Simulation summary

formula & theory & remark & vibrational entropy at 300 K [k_B per atom] & zero-point energy [meV/atom] \\
\hline
melt-quenched amorphous Zr$_{50}$Al$_{19}$Si$_{31}$ (at.%) & r²SCAN & a learned potential made the glass & 3.43 & 40.0 \\
glassy (ZrO$_2$)$_{0.529}$(TiO$_2$)$_{0.413}$(Nb$_2$O$_5$)$_{0.058}$ & r2SCAN+rVV10 & a learned potential made the glass & 2.16 & 71.8 \\
glassy C$_{31}$N$_{28}$Si$_{24}$H$_{17}$ (2.571 g/cc) & r2SCAN+rVV10 & a learned potential made the glass & 0.995 & 156 \\
hafnium tantalum yttrium silicon oxide glass (Hf$_{0.63}$Ta$_{0.19}$Y$_{0.12}$Si$_{0.06}$O$_{2.035}$) & r2SCAN+rVV10 & a learned potential made the glass & 2.42 & 70.0 \\
glassy Hf$_{0.68}$Zr$_{0.17}$Al$_{0.1}$Si$_{0.05}$O$_{1.42}$N$_{0.35}$ & r2SCAN+rVV10 & a learned potential made the glass & 2.31 & 71.8 \\
amorphous Fe63Co26P11 & r²SCAN & a learned potential made the glass & 3.50 & 38.2 \\
glassy Ga$_2$O$_3$–In$_2$O$_3$–ZnO (29.7 mol% Ga$_2$O$_3$, 26.6 mol% In$_2$O$_3$, 43.8 mol% ZnO) & r2SCAN+rVV10 & a learned potential made the glass & 2.62 & 63.6 \\
amorphous Ta69Si23Al8 oxide & r2SCAN+rVV10 & a learned potential made the glass & 2.26 & 79.9 \\
amorphous Si67B19Al8Ca6 oxynitride with 55% N & r2SCAN+rVV10 & a learned potential made the glass & 1.40 & 111 \\
melt-quenched amorphous Ca$_{54}$Zr$_7$Si$_{15}$B$_{24}$ (at.%) & r²SCAN & a learned potential made the glass & 3.64 & 45.2 \\
glassy (SnO$_2$)$_{0.684}$(ZnO)$_{0.263}$(Ga$_2$O$_3$)$_{0.053}$ & r2SCAN+rVV10 & a learned potential made the glass & 2.43 & 66.9 \\
glassy Si$_{0.53}$Mg$_{0.47}$O$_{0.72}$N$_{0.54}$ & r2SCAN+rVV10 & a learned potential made the glass & 1.64 & 94.1 \\
glassy In$_{14}$Te$_{86}$ (at.%) & r2SCAN+rVV10 & a learned potential made the glass & 6.13 & 16.6 \\
amorphous Si42Al40Zr18 oxide & r2SCAN+rVV10 & a learned potential made the glass & 1.79 & 92.7 \\
melt-quenched amorphous Fe$_{67}$W$_{12}$B$_{21}$ (at.%) & r²SCAN & a learned potential made the glass & 3.14 & 48.1 \\
glassy Ga$_{19}$Si$_{11}$Te$_{51}$Se$_{19}$ (at.%) & r2SCAN+rVV10 & a learned potential made the glass & 5.15 & 26.3 \\
melt-quenched amorphous Fe$_{68}$Nb$_{12}$Co$_8$B$_{12}$ (at.%) & r²SCAN & a learned potential made the glass & 3.26 & 43.1 \\
glassy (HfO$_2$)$_{0.694}$(La$_2$O$_3$)$_{0.156}$(SiO$_2$)$_{0.15}$ & r2SCAN+rVV10 & a learned potential made the glass & 2.55 & 67.6 \\
amorphous Al76Zr19Ti5 oxide & r2SCAN+rVV10 & a learned potential made the glass & 1.71 & 85.7 \\
glassy (ZrO$_2$)$_{0.514}$(La$_2$O$_3$)$_{0.215}$(Al$_2$O$_3$)$_{0.174}$(SiO$_2$)$_{0.097}$ & r2SCAN+rVV10 & a learned potential made the glass & 2.35 & 70.7 \\
amorphous Si85P15 oxide & r2SCAN+rVV10 & a learned potential made the glass; the cells have voids & 1.70 & 106 \\
glassy (In$_2$O$_3$)$_{0.299}$(Ga$_2$O$_3$)$_{0.194}$(SnO$_2$)$_{0.343}$(ZnO)$_{0.164}$ & r2SCAN+rVV10 & a learned potential made the glass & 2.53 & 64.9 \\
glassy Si$_{0.61}$La$_{0.39}$O$_{1.31}$N$_{0.33}$ & r2SCAN+rVV10 & a learned potential made the glass & 2.14 & 86.1 \\
glassy Si$_{0.61}$Al$_{0.39}$O$_{1.38}$N$_{0.28}$ & r2SCAN+rVV10 & a learned potential made the glass & 1.58 & 101 \\